Calculated properties

Compound	Symmetry	System	Theory	Remark	Result
MoAu5	No. 65	-	DFT-r2SCAN	not the ground state	magnetization M 0.51 Bohr magnetons per atom
C9H11CuNO3	P-1	-	r2SCAN+rVV10	-	magnitude of CQ(Cu) 37.0 MHz; highest Cu NQR frequency 18.8 MHz
Cs2ReO3Cl3(001) surface	No. 62	CsOCl2-terminated, with Cs beneath, from the bulk band edges	r2SCAN+rVV10	-	surface electron affinity χ 3.50 eV
KCaMnBr6	No. 163	-	r2SCAN+U+rVV10	-	average Bader charge of K 0.85 e; average Bader charge of Ca 1.56 e; average Bader charge of Mn 1.44 e; average Bader charge of Br -0.64 e
CdAlGaS2Te2	No. 5	-	DFT-r2SCAN	-	theoretical min. direct gap 1.669 eV
Cs4HgP2S8	No. 2	-	r2SCAN+rVV10	-	electron effective mass me* at 21° from a 1.1 m₀; effective mass of electrons at an angle of 25° to [110] 1.6 m₀; electron effective mass along a direction 13° from the reciprocal axis c* 6.3 m₀
Th3AsN3	No. 148	substitutional carbon impurity at the nitrogen site	r2SCAN+rVV10, against HSE06's band edges	-	defect capture barrier Eb (classical) 0.14 eV; acceptor-related emission peak energy 0.35 eV
anatase (TiO2)	-	niobium-aluminum pair (Nb_{Ti}–Al_{Ti})	DFT-HSE06	-	total magnetization for charge state q = +1 1 μB; total magnetization for charge state q = 0 0 μB